DFT results

At the r²SCAN level, Cr2Rh8Zn (space group C2/m) shows a magnitude of the Zn quadrupole coupling constant of 1.78 MHz and a highest Zn NQR frequency of 0.531 MHz.
At the r²SCAN level, Ba$_{2}$Mg$_{12}$In$_{7}$ (space group P-3, #147) (remark: elastically unstable) shows a C15 of -5.4 GPa.
According to r²SCAN, U$_{3}$Zr$_{2}$C$_{5}$ (space group C2/m, #12) (no spin) has a cell volume per atom of 14 Å³/atom.
According to r²SCAN, MnInTiSe3 (space group P21/m) has a max. atomic-sphere spin moment m$_{s}$ of 3.95 Bohr magnetons.
At the r²SCAN level, Li$_{5}$SbS$_{4}$Cl$_{2}$ (space group Amm2, #38) shows an E$_{hull}$ of 21 meV atom⁻¹, a cohesive energy of the solid of 3.40 eV/atom, a mass density of 2.46 g/cm³ and a heat of formation with spin-orbit effects included of -1.330 eV/atom.
At the r²SCAN level, ZrNbSi (space group Pnma, #62) (remark: metallic, and in good metals electrons carry most of the heat) shows an electronic thermal conductivity from the Wiedemann–Franz law at room temperature of 19 W/m-K, a bulk-to-shear modulus ratio of 1.72, a P-wave velocity V$_{P}$ of 6.60 km/s, a transverse speed of sound of 3.78 km/s, a mean sound speed of 4.20 km/s, a Debye temp. of 476 K and a glass limit of κ$_{lat}$ of 1.1 W/m-K.
At the r²SCAN level, Pd$_{5}$AuIn$_{2}$ (space group I4/mmm, #139) shows a ΔH$_{f}$ of -0.5 eV/atom.
According to r2SCAN+U, Ni$_{2}$MnF$_{6}$ (space group P4$_{2}$/mnm, #136) has a K$_{0}$ of 114 GPa.
At the r2SCAN shifted to the HSE06 gap level, SrSF (space group C2/m, #12) shows a real part of the refractive index for E ∥ b at 589 nm of 1.85, a refractive index at 31° from [001] at a wavelength of 589 nm of 1.88 and a n(589 nm) at 45° from the a axis of 2.06.
According to r2SCAN+U, Ni$_{17}$O$_{4}$(AsO$_{6}$)$_{2}$(AsO$_{4}$)$_{4}$ (space group P2/m, #10) has a NN As–O separation of 1.68 angstrom and a NN Ni–O separation of 1.98 angstrom.
At the r²SCAN level, LiHfPdIn (space group F-43m, #216) shows an E$_{hull}$ of 0.0 meV atom⁻¹, a cohesive energy of the solid of 4.19 eV/atom, a mass density of 9.97 g/cm³ and a heat of formation with spin-orbit effects included of -0.578 eV/atom.
According to HSE, Sn$_{6}$SeTe$_{5}$ (space group C2/m, #12) has a cell volume per atom of 32 Å³/atom.